First-principles data

film of zinc-blende BeTe (110) on monoclinic Al2O3 (100); r2SCAN+rVV10 with HSE06 band edges; barrier height for holes going from the film to the substrate 2.27 eV; barrier height for electrons going from the substrate to the film -1.98 eV
Zr2Ni4InAl (P-3m1); r2SCAN; λ_dip (reflectance) 660 nm; reflectance R(λ_dip) 39 %